{"formula": "Ag₂MgSiS₄", "sg": "I4̄2m, #121", "xc": "r2SCAN", "nearest-neighbour bond length d(Si–S) [Å]": 2.14, "nearest-neighbour bond length d(Mg–S) [Å]": 2.48, "nearest-neighbour bond length d(Ag–S) [Å]": 2.54}
{"formula": "cesium tetraazidopalladate(II)", "sg": "P2₁/c, #14", "xc": "r2SCAN", "N–N nearest-neighbor distance [Å]": 1.16, "nearest-neighbour bond length d(Pd–N) [Å]": 2.03, "nearest-neighbour bond length d(Cs–N) [Å]": 3.25}